Computed values

Q: What does r2SCAN give for AcRh2Si in Cmcm?
A: The energy above the convex hull is 0.0 meV per atom, the cohesive energy is 5.77 eV per atom, the total DOS at the Fermi energy is 0.43 per eV per atom, the bare electronic specific heat coefficient γ is 4.08 mJ/(mol K²), the mass per unit volume is 9.67 g cm⁻³ and the SOC-corrected formation energy is -1.011 eV per atom.

Task: estimate the r2SCAN result for Ca2Ga in Pnma.
Answer: energy above the convex hull 21 meV per atom, cohesive energy 2.72 eV per atom, total DOS at the Fermi energy 0.75 per eV per atom, bare electronic specific heat coefficient γ 5.28 mJ/(mol K²) and mass per unit volume 2.85 g cm⁻³

Q: What does r2SCAN give for La2Mg2Ru in C2/c?
A: The energy above the convex hull is 64 meV per atom, the cohesive energy is 3.69 eV per atom, the total DOS at the Fermi energy is 0.89 per eV per atom, the bare electronic specific heat coefficient γ is 10.45 mJ/(mol K²) and the mass per unit volume is 5.34 g cm⁻³.

Q: What does r2SCAN give for YNi3Si2 in P6/mmm?
A: The energy above the convex hull is 51 meV per atom, the cohesive energy is 5.29 eV per atom, the total DOS at the Fermi energy is 0.60 per eV per atom, the bare electronic specific heat coefficient γ is 8.46 mJ/(mol K²) and the mass per unit volume is 6.48 g cm⁻³.

Task: estimate the r2SCAN result for CeZnSn in P63/mmc.
Answer: energy above the convex hull 0.0 meV per atom, cohesive energy 3.60 eV per atom, total DOS at the Fermi energy 0.12 per eV per atom, bare electronic specific heat coefficient γ 0.84 mJ/(mol K²), mass per unit volume 7.03 g cm⁻³ and SOC-corrected formation energy -0.693 eV per atom

Q: What does r2SCAN give for ThCr2Si2-type PrCo2P2?
A: The energy above the convex hull is 1 meV per atom, the total DOS at the Fermi energy is 0.47 per eV per atom, the bare electronic specific heat coefficient γ is 5.55 mJ/(mol K²), the mass per unit volume is 6.91 g cm⁻³ and the net non-4f magnetic moment is 1.71 μB per formula unit.

Task: estimate the r2SCAN result for Sr2Mg2Ag15 in R-3m.
Answer: energy above the convex hull 35 meV per atom, cohesive energy 2.77 eV per atom, total DOS at the Fermi energy 0.36 per eV per atom, bare electronic specific heat coefficient γ 16.0 mJ/(mol K²) and mass per unit volume 7.93 g cm⁻³

Q: What does r2SCAN give for Y3Pt2Ag in Cmmm?
A: The energy above the convex hull is 48 meV per atom, the cohesive energy is 5.40 eV per atom, the total DOS at the Fermi energy is 0.60 per eV per atom, the bare electronic specific heat coefficient γ is 8.52 mJ/(mol K²), the mass per unit volume is 9.68 g cm⁻³ and the SOC-corrected formation energy is -0.951 eV per atom.

Task: estimate the r2SCAN result for Y2PdAuAl4 in Amm2.
Answer: energy above the convex hull 10 meV per atom, cohesive energy 4.56 eV per atom, total DOS at the Fermi energy 0.25 per eV per atom, bare electronic specific heat coefficient γ 4.72 mJ/(mol K²), mass per unit volume 6.40 g cm⁻³ and SOC-corrected formation energy -0.808 eV per atom

Task: estimate the r²SCAN+U result for Cu2TaF8 in P-3m1.
Answer: energy above the convex hull 141 meV per atom, total DOS at the Fermi energy 0.14 per eV per atom, bare electronic specific heat coefficient γ 3.7 mJ/(mol K²), mass per unit volume 5.26 g cm⁻³ and SOC-corrected formation energy -2.544 eV per atom

Task: estimate the r2SCAN result for Hf5Ga3S in P63/mcm.
Answer: energy above the convex hull 0.0 meV per atom, cohesive energy 5.64 eV per atom, total DOS at the Fermi energy 0.53 per eV per atom, bare electronic specific heat coefficient γ 11.16 mJ/(mol K²), mass per unit volume 11.36 g cm⁻³ and SOC-corrected formation energy -0.828 eV per atom

Q: What does r²SCAN+rVV10 give for In3SnBi4 in C2/m?
A: The energy above the convex hull is 119 meV per atom, the cohesive energy is 2.61 eV per atom, the total DOS at the Fermi energy is 0.47 per eV per atom, the bare electronic specific heat coefficient γ is 8.80 mJ/(mol K²), the mass per unit volume is 8.96 g cm⁻³ and the SOC-corrected formation energy is 0.088 eV per atom.

Q: What does r2SCAN give for YFe2SiP in I4mm?
A: The energy above the convex hull is 154 meV per atom, the cohesive energy is 5.04 eV per atom, the total DOS at the Fermi energy is 0.51 per eV per atom, the bare electronic specific heat coefficient γ is 5.95 mJ/(mol K²) and the mass per unit volume is 5.83 g cm⁻³.

Task: estimate the r²SCAN+U result for CrRhO4 in I41md.
Answer: energy above the convex hull 1 meV per atom, total DOS at the Fermi energy 0.15 per eV per atom, bare electronic specific heat coefficient γ 2.16 mJ/(mol K²) and mass per unit volume 6.07 g cm⁻³

Q: What does r2SCAN give for Nb6RhPt5 in Immm?
A: The energy above the convex hull is 0.0 meV per atom, the cohesive energy is 6.72 eV per atom, the total DOS at the Fermi energy is 0.56 per eV per atom, the bare electronic specific heat coefficient γ is 15.7 mJ/(mol K²), the mass per unit volume is 14.1 g cm⁻³ and the SOC-corrected formation energy is -0.679 eV per atom.

Q: What does r2SCAN give for Mn3CoAsP3 in Pm?
A: The energy above the convex hull is 76 meV per atom, the cohesive energy is 3.90 eV per atom, the total DOS at the Fermi energy is 0.25 per eV per atom, the bare electronic specific heat coefficient γ is 4.72 mJ/(mol K²) and the mass per unit volume is 6.35 g cm⁻³.

Q: What does r2SCAN give for Hf2VB6 in P6/mmm?
A: The energy above the convex hull is 57 meV per atom, the cohesive energy is 6.97 eV per atom, the total DOS at the Fermi energy is 0.21 per eV per atom, the bare electronic specific heat coefficient γ is 4.59 mJ/(mol K²), the mass per unit volume is 9.36 g cm⁻³ and the SOC-corrected formation energy is -0.914 eV per atom.

Q: What does r2SCAN give for La6Ir4Pd in I-42m?
A: The energy above the convex hull is 80 meV per atom, the cohesive energy is 5.82 eV per atom, the total DOS at the Fermi energy is 0.57 per eV per atom, the bare electronic specific heat coefficient γ is 14.6 mJ/(mol K²), the mass per unit volume is 10.03 g cm⁻³ and the SOC-corrected formation energy is -0.684 eV per atom.

Q: What does r2SCAN give for Mg7Ga2Al2 in C2/m?
A: The energy above the convex hull is 72 meV per atom, the cohesive energy is 2.28 eV per atom, the total DOS at the Fermi energy is 0.36 per eV per atom, the bare electronic specific heat coefficient γ is 9.2 mJ/(mol K²) and the mass per unit volume is 2.71 g cm⁻³.

Task: estimate the r2SCAN result for GaSnO2 in R-3m.
Answer: energy above the convex hull 131 meV per atom, cohesive energy 4.47 eV per atom, total DOS at the Fermi energy 0.10 per eV per atom, bare electronic specific heat coefficient γ 0.96 mJ/(mol K²), mass per unit volume 6.90 g cm⁻³ and SOC-corrected formation energy -1.520 eV per atom

Task: estimate the r2SCAN result for La8RuAg2N in P-1.
Answer: energy above the convex hull 69 meV per atom, cohesive energy 4.42 eV per atom, total DOS at the Fermi energy 0.94 per eV per atom, bare electronic specific heat coefficient γ 26.5 mJ/(mol K²) and mass per unit volume 6.64 g cm⁻³

Q: What does r2SCAN give for Ni6SiSe2 in I4mm?
A: The energy above the convex hull is 52 meV per atom, the cohesive energy is 4.51 eV per atom, the total DOS at the Fermi energy is 0.43 per eV per atom, the bare electronic specific heat coefficient γ is 9.18 mJ/(mol K²) and the mass per unit volume is 7.77 g cm⁻³.

Q: What does r2SCAN give for Y3AuAl3Sn2 in P-62m?
A: The energy above the convex hull is 42 meV per atom, the cohesive energy is 4.37 eV per atom, the total DOS at the Fermi energy is 0.45 per eV per atom, the bare electronic specific heat coefficient γ is 9.45 mJ/(mol K²), the mass per unit volume is 6.43 g cm⁻³ and the SOC-corrected formation energy is -0.709 eV per atom.

Task: estimate the r2SCAN result for Ni2IrS4 in Imma.
Answer: energy above the convex hull 6 meV per atom, cohesive energy 4.53 eV per atom, total DOS at the Fermi energy 0.60 per eV per atom, bare electronic specific heat coefficient γ 9.87 mJ/(mol K²), mass per unit volume 6.58 g cm⁻³ and SOC-corrected formation energy -0.496 eV per atom